With r2SCAN+D4, we obtain for C6H2O2Cl2 (P21/c) a crystallographic density Dx of 1.88 g cm⁻³ and an energy above the convex hull of competing phases of 332 meV atom⁻¹.

With AMSET in r2SCAN with spin-orbit coupling, we obtain for BeGa2Te4 (I-4) a μn at 300 K from AMSET of 144 cm2/V·s, a (S²σ)_max (n-type, T = 300 K, AMSET) of 16.4 μW/(cm K²) and a S (AMSET, ne = 10¹⁹ cm⁻³, T = 300 K) of -246 μV/K.

With r2SCAN+U+rVV10, we obtain for NiHPO4·3H2O (P1) a calculated minimum direct energy gap of 4.65 eV.

Calculations on erniggliite (Tl2SnAs2S6) with r2SCAN+rVV10 yield a crystallographic density Dx of 5.22 g cm⁻³, an energy above the convex hull of competing phases of -17 meV atom⁻¹ and a cohesive energy (E_coh) of 3.37 eV/atom. Measurements on it find a density of 5.24 g/cm³ (erniggliite, X-ray density).

Calculations on BaHgSbP (P4/nmm) with r2SCAN+rVV10, from the optical spectrum yield an ωp,intra of 4.39 eV.

With r2SCAN+rVV10, we obtain for Cd3AsI3 (Pmm2) a magnetization M of 0.0 μB per atom.

Calculations on zinc-blende BeSe (F-43m) with HSE06@PBE yield a calculated electronic band gap of 3.4 eV. When BeSe (F-43m) is measured, the band gap is 4.3 eV (adamantine, 300 K).

With r2SCAN+U, we obtain for Ni2MnBr6 (P-31m) a formation energy from the elements of -0.9 eV/atom.